Simulation summary

AsSbSnZn (Cc), Li_Zn; DD-RSH-CAM; (0/-1) acceptor level above the valence band 0.01 eV; (0/-1) acceptor level below the conduction band 0.57 eV
NZr2 (R-3m); DFT (PBEsol); compression modulus 156 GPa